* Co4In9Ti11 (space group Cmmm, No. 65): r2SCAN Ti 3d partial density of states at the Fermi level per eV per Ti atom 0.70, Co 3d partial density of states at the Fermi level per eV per Co atom 0.23, In 5s partial density of states at the Fermi level per eV per In atom 0.013, In 5p partial density of states at the Fermi level per eV per In atom 0.10
* Au2Cu3Ge (space group Cmmm, No. 65): r2SCAN Cu 3d partial density of states at the Fermi level per eV per Cu atom 0.11, Au 5d partial density of states at the Fermi level per eV per Au atom 0.076, Ge 4s partial density of states at the Fermi level per eV per Ge atom 0.11, Ge 4p partial density of states at the Fermi level per eV per Ge atom 0.45
* Cr5HgSe8 (space group C2/m, No. 12): r2SCAN Hg 5d partial density of states at the Fermi level per eV per Hg atom 0.003, Cr 3d partial density of states at the Fermi level per eV per Cr atom 0.21, Se 4p partial density of states at the Fermi level per eV per Se atom 0.32
* Ca2PdRh (space group P4/mmm, No. 123): r2SCAN Ca 3d partial density of states at the Fermi level per eV per Ca atom 0.20, Rh 4d partial density of states at the Fermi level per eV per Rh atom 0.38, Pd 4d partial density of states at the Fermi level per eV per Pd atom 0.11
* BeCo3Si4U2 (space group P-4m2, No. 115): r2SCAN U 6d partial density of states at the Fermi level per eV per U atom 0.32, U 5f partial density of states at the Fermi level per eV per U atom 1.44, Co 3d partial density of states at the Fermi level per eV per Co atom 0.48, Si 3p partial density of states at the Fermi level per eV per Si atom 0.14
* Ag3CuIn (space group P-1, No. 2): r2SCAN Cu 3d partial density of states at the Fermi level per eV per Cu atom 0.077, Ag 4d partial density of states at the Fermi level per eV per Ag atom 0.043, In 5s partial density of states at the Fermi level per eV per In atom 0.082, In 5p partial density of states at the Fermi level per eV per In atom 0.46
* Y2Pt3Zn (space group P63/mmc): r2SCAN Y 4d partial density of states at the Fermi level per eV per Y atom 0.60, Pt 5d partial density of states at the Fermi level per eV per Pt atom 0.18, Zn 3d partial density of states at the Fermi level per eV per Zn atom 0.012
* MgYZn4 (space group F-43m, No. 216): r2SCAN Y 4d partial density of states at the Fermi level per eV per Y atom 0.76, Zn 3d partial density of states at the Fermi level per eV per Zn atom 0.008
* As3Cu4Sr (space group P4/mmm, No. 123): r2SCAN Sr 4d partial density of states at the Fermi level per eV per Sr atom 0.12, Cu 3d partial density of states at the Fermi level per eV per Cu atom 0.17, As 4s partial density of states at the Fermi level per eV per As atom 0.024, As 4p partial density of states at the Fermi level per eV per As atom 0.47
* ordered MgGa1.5Al1.5 (space group Pmmm, No. 47): r2SCAN Ga 4s partial density of states at the Fermi level per eV per Ga atom 0.11, Ga 4p partial density of states at the Fermi level per eV per Ga atom 0.30, Al 3p partial density of states at the Fermi level per eV per Al atom 0.26
* C3Mo4Sn3Ti2 (space group C2/c, No. 15): r2SCAN Ti 3d partial density of states at the Fermi level per eV per Ti atom 0.74, Mo 4d partial density of states at the Fermi level per eV per Mo atom 1.10, Sn 5s partial density of states at the Fermi level per eV per Sn atom 0.035, Sn 5p partial density of states at the Fermi level per eV per Sn atom 0.22, C 2p partial density of states at the Fermi level per eV per C atom 0.097
* Ga2LaZn4 (space group Cmmm, No. 65): r2SCAN La 5d partial density of states at the Fermi level per eV per La atom 0.62, La 4f partial density of states at the Fermi level per eV per La atom 0.12, Zn 3d partial density of states at the Fermi level per eV per Zn atom 0.010, Ga 4s partial density of states at the Fermi level per eV per Ga atom 0.056, Ga 4p partial density of states at the Fermi level per eV per Ga atom 0.32
* Al2Ir3Ti2 (space group R-3m, No. 166): r2SCAN Ti 3d partial density of states at the Fermi level per eV per Ti atom 0.60, Ir 5d partial density of states at the Fermi level per eV per Ir atom 0.19, Al 3p partial density of states at the Fermi level per eV per Al atom 0.28
* AgMoPt6 (space group P4/mmm, No. 123): r2SCAN Mo 4d partial density of states at the Fermi level per eV per Mo atom 1.24, Pt 5d partial density of states at the Fermi level per eV per Pt atom 0.73, Ag 4d partial density of states at the Fermi level per eV per Ag atom 0.14
* GaPt2Rh (space group P4/mmm, No. 123): r2SCAN Pt 5d partial density of states at the Fermi level per eV per Pt atom 0.50, Rh 4d partial density of states at the Fermi level per eV per Rh atom 0.93, Ga 4s partial density of states at the Fermi level per eV per Ga atom 0.21, Ga 4p partial density of states at the Fermi level per eV per Ga atom 0.13